DFT results

According to r²SCAN+rVV10 with HSE06 band edges, a Se vacancy defect in tetragonal silicon diselenide (SiSe2) (space group I4/mcm) (in the growth that favours it most) has a defect formation enthalpy with the Fermi energy at midgap of 1.65 eV. At the r²SCAN with HSE06 band edges level, a H interstitial defect in rhombohedral ordered Ga0.5Al0.5F3 (space group R-3) (in the growth that favours it most) shows a defect formation enthalpy with the Fermi energy at midgap of 0.92 eV. According to r²SCAN with HSE06 band edges, a Cl-for-O substitution in monoclinic BiSb3O9 (space group P2_1/m) (site 2e at 0.11 0.25 0.99, in equilibrium with the phases into which the crystal would decompose) (remark: further charges may be stable) has a defect formation enthalpy with the Fermi energy at midgap of 1.42 eV. At the r²SCAN+rVV10 with HSE06 band edges level, a Cr-for-Hg substitution in cubic Hg3Se2Cl2 (space group I2_13) (in the growth that favours it most) (remark: further charges may be stable) shows a defect formation enthalpy with the Fermi energy at midgap of 0.00 eV. At the r²SCAN with HSE06 band edges level, an I-for-Se substitution in orthorhombic sodium triselenide (Na2Se3) (space group Pnma) (site 4c at 0.02 0.25 0.65, in the growth that favours it most) (remark: further charges may be stable) shows a defect formation enthalpy with the Fermi energy at midgap of 0.96 eV. At the r²SCAN with HSE06 band edges level, Mg on La's site in La3AgSiSe7 (space group P63) (in the growth that favours it most) (remark: further charges may be stable) shows a defect formation enthalpy with the Fermi energy at midgap of 0.84 eV. At the r²SCAN+rVV10 with HSE06 band edges level, an As vacancy defect in rhombohedral Ca8AsP3I4 (space group R-3m) (in the growth that favours it most) (remark: further charges may be stable) shows a defect formation enthalpy with the Fermi energy at midgap of -0.20 eV. At the r²SCAN with HSE06 band edges level, a Sb-for-Zr substitution in polar orthorhombic zirconia (in the growth that favours it most) shows a defect formation enthalpy with the Fermi energy at midgap of 0.54 eV.